DFT results

BaLaNi2P2 (P-3m1) by r²SCAN → unscreened plasma energy of free electrons 3.50 eV, least unscreened plasma energy over polarisations 1.29 eV, lowest plasmon 12.13 eV, sunlight absorbed by an opaque piece 53 %, daylight through a 10 nm film 45 %, width of hyperbolic range 0.00 eV
NbTcO4 (No. 109) by r²SCAN → largest atomic moment 1.03 μB, magnetisation 0.00 T, lead of parallel spins over the best other order -205 meV per magnetic atom
CoTa3(PO4)6 (P1) by r²SCAN+U shifted to the HSE06 gap → refractive index at long wavelengths 1.74, electronic permittivity 3.01, refractive index at 589 nm 1.78, birefringence at long wavelengths 0.029, birefringence at 589 nm 0.039, Abbe number 23
Mg4NiCu (P4/mcc), (101) surface, 4.0 Å film by r²SCAN → surface energy 1.1 J/m²
Ge-Nb-Ti-O glass (cation ratio Ge:Nb:Ti = 63:29:8) by r²SCAN+rVV10 (remark: a learned potential made the glass; the cells have voids; this method failed its lab check; its conductivities tend to be low) → Allen-Feldman thermal conductivity (100 K) 0.367 W/(m K), Allen-Feldman thermal conductivity (150 K) 0.473 W/(m K), Allen-Feldman thermal conductivity (200 K) 0.541 W/(m K), Allen-Feldman thermal conductivity (250 K) 0.589 W/(m K), Allen-Feldman thermal conductivity (400 K) 0.672 W/(m K), Allen-Feldman thermal conductivity (500 K) 0.701 W/(m K)
CuTiPSe5 (No. 2), Ti on the Cu site, Wyckoff 2i, x = 0.04, y = 0.35, z = 0.37, growth conditions giving the defect its lowest formation energy by r²SCAN+rVV10 with HSE06 band edges (remark: further charges may be stable) → formation energy with Fermi level in mid gap 2.07 eV
BaBe(PO4)F (No. 9) by r²SCAN → elastic constant (C11) 135 GPa, elastic constant (C12) 50.8 GPa, elastic constant (C13) 48.1 GPa, elastic constant (C22) 113 GPa, elastic constant (C23) 51.6 GPa, elastic constant (C33) 176 GPa
Cu6ZnSn (P-6m2) by r²SCAN → mean Bader charge (Cu) -0.08 e, mean Bader charge (Zn) 0.23 e, mean Bader charge (Sn) 0.27 e
SrCrAsO6 (P312), at 600 K by r²SCAN+U → cubic forces at classical thermal displacements percent of harmonic 19, four phonon percent of heat carrying phonons scattering 8, tunnelling percent of conductivity 24
Na2HgO2 (No. 139), mobile electrons by r²SCAN + SOC → Seebeck coefficient at 300 K (doping 1e+18 per cm³) -612 μV/K, Seebeck coefficient at 300 K (doping 1e+19 per cm³) -414 μV/K, Seebeck coefficient at 300 K (doping 1e+20 per cm³) -217 μV/K, Seebeck coefficient at 300 K (doping 1e+21 per cm³) -48 μV/K
Ba8Pd2Ag (No. 12) by r²SCAN → magnetisation 0.015 T, spin polarisation at Fermi level 3 %
Cr2CoIr (No. 123) by r²SCAN → magnetisation 0.24 T, spin polarisation at Fermi level -29 %